{"compound": "LuMgHf2N4", "space_group": "Imma, orthorhombic", "method": "DFT-r2SCAN", "least plasma energy over polarisations [eV]": 4.68, "ratio of the second-greatest to the greatest of the three principal plasma energies": 0.97, "share of sunlight that a flat surface absorbs [%]": 49, "transmittance of daylight through a film 10 nm thick [%]": 93, "plasmonic quality −ε1/ε2 at 633 nm": 0.00, "reflectance at 633 nm [%]": 7}
{"compound": "In6SnO7(OH)7", "space_group": "P1, triclinic", "system": "wavelength: 633, thickness: 10", "method": "DFT-r2SCAN", "least plasma energy over polarisations [eV]": 2.22, "ratio of the second-greatest to the greatest of the three principal plasma energies": 0.91, "width of the clear window above the lowest plasmon [eV]": 3.63, "reflectance at 633 nm [%]": 2, "plasmonic quality −ε1/ε2 at 633 nm": 0.00, "lightness L*": 23}